Computed values

According to r2SCAN, Ti4CO (space group P-3m1, #164) has a total magnetic moment of 0.65 μB/formula unit.
At the r2SCAN level, Mn3Al (space group I4/mmm, #139) shows a magnetic moment per formula unit of 1.76 μB.
According to PBE+U, β-Mn2V2O7 has a net moment of 10.00 μB/formula unit.
According to PBE+U, RbBe3NiF9 (space group P-6c2, #188) (remark: another spin order may be lower) has a net moment per formula unit of 2.00 μB.
According to r²SCAN+rVV10, LiPbF3 (space group R-3c, #167) has a magnetic moment per formula unit of 0.00 μB.
At the r2SCAN level, Na5LuMo4O16 (space group I41/a, #88) shows a magnetic moment of 0.00 μB per formula unit.
At the r2SCAN level, Nb4W2CoCu (space group R-3m, #166) (remark: another spin order may be lower) shows a magnetic moment per formula unit of 1.38 μB.
According to r²SCANh, FeTi15S32 (space group Cm, #8) (remark: the magnetic order is undecided) has a total magnetic moment of 4.00 μB/formula unit.